Simulation summary

Ti2WO6 (space group C2/m) / GW (G0W0 from HSE06) / distance between the two spins' valence tops: 3.05 eV / distance between the two spins' conduction bottoms: 0.37 eV / quasiparticle weight at valence top: 0.74 / quasiparticle weight at conduction bottom: 0.74